In2GaAlAs4 in Fmm2, no. 42 by PET-OMat-S+D3(BJ) (machine-learned potential) -> unit cell volume 1634 Å³, number of atoms in the cell 64
SrVF6 in R-3m, no. 166 by SevenNet-l3i5 (machine-learned potential) -> unit cell volume (hexagonal axes, 24 atoms) 323.2 Å³, volume per atom 13.47 Å³
Ca5MgTe6 in P31m, no. 157 by PET-OMAD-S (machine-learned potential) (remark: doubtful) -> unit cell volume 448.0 Å³, number of formula units Z 1
lutetium niobate in Pban, no. 50 by HSE06 -> unit cell volume 140.6 Å³, number of formula units Z 2
chalcopyrite lithium thioindate by r2SCAN+rVV10 -> unit cell volume (Z = 4) 359.4 Å³
MoO3 in I-42d by r2SCAN+U -> unit cell volume (Z = 8) 542.4 Å³
ZrTi3O8 in Cm, no. 8 by PBEsol -> unit cell volume 289.8 Å³, number of atoms in the cell 24
Cs2AgCuBr6 in I4/mmm by MACE-MPA-0 (machine-learned potential) -> unit cell volume 680.5 Å³, number of formula units Z 2
RbHgScF6 in P312, no. 149 by PET-OMat-S+D3(BJ) (machine-learned potential) -> unit cell volume 173.7 Å³, number of formula units Z 1
Ba4SnTeS4 in P4/nmm, no. 129 by r²SCAN -> unit cell volume (Z = 2) 662.6 Å³
Hf3CN2 in P-62m, no. 189 by r²SCAN -> unit cell volume (6 atoms) 73.65 Å³, volume per atom 12.28 Å³
Pd3Ge in Pm-3m, no. 221 by PBEsol -> unit cell volume 57.87 Å³, number of atoms in the cell 4